r2SCAN gives Ra2Ag5AmS6 (space group C2/m) a g(EF) of 0.15 per eV per atom.
r2SCAN gives Mn3Pt4Cu (space group Pmmm) a g(EF) of 0.23 per eV per atom.